First-principles data

ScIrPdSn (F-43m) by r²SCAN → Sc 3d PDOS at EF (states/eV/Sc atom) 0.47, Ir 5d PDOS at EF (states/eV/Ir atom) 0.74, Pd 4d PDOS at EF (states/eV/Pd atom) 0.37, Sn 5s PDOS at EF (states/eV/Sn atom) 0.060, Sn 5p PDOS at EF (states/eV/Sn atom) 0.49